DFT results

Within r2SCAN meta-GGA, Li$_4$NAt (space group Pbcm) is found to have an E$_{hull}$ of 27 meV/atom, a density of 3.70 g/cm³ and a spin-orbit-corrected formation energy per atom of -0.644 eV atom⁻¹.